DFT results

According to r²SCAN, BaPdIn in C2/m has an a-axis lattice constant of 12.63 angstrom, a unit cell dimension b of 4.738 angstrom, a c of 5.976 angstrom, a density ρ of 6.761 g cm⁻³, a mean nearest-neighbour (NN) spacing of 2.825 angstrom and a lattice parameter β (conventional cell) of 100.0 °.